First-principles data

We ran PBE0+SOC on Ag<sub>3</sub>NO<sub>3</sub>S in R3c and found that its cell volume V (hexagonal axes, 48 atoms) is 716.1 Å³.
We ran GGA-PBEsol on Zn<sub>2</sub>SbTe in Amm2 and found that its conventional cell volume (8 atoms) is 178.1 Å³.
When Cd<sub>4</sub>SeTe<sub>3</sub> in I-42m is calculated with PET-MAD-S 1.6 (machine-learned potential), the unit-cell volume is 537.2 Å³ and the number of formula units Z is 2.
When CdAlSbSe in Pmn2<sub>1</sub> is calculated with r2SCAN+rVV10, the unit cell volume (Z = 2) is 228.3 Å³.
When Ba<sub>3</sub>Lu<sub>4</sub>O<sub>9</sub> in R3 is calculated with r²SCAN, the volume of the conventional unit cell (hexagonal axes, Z = 3) is 775.2 Å³.
We ran HSE on Ti4GaAlN2 in P-6m2 and found that its cell volume (8 atoms) is 102.6 Å³.
When ScCuOTe in R-3m is calculated with GGA-PBEsol, the cell volume (hexagonal axes) is 396.2 Å³, the number of atoms in the cell is 24 and the volume per atom is 16.51 Å³.
We ran rigid-ion Morse (force field) on ordered Sn<sub>0.5</sub>Si<sub>0.5</sub>O<sub>2</sub> in Cmmm and found that its unit cell volume is 121.0 Å³ and its number of atoms in the cell is 12.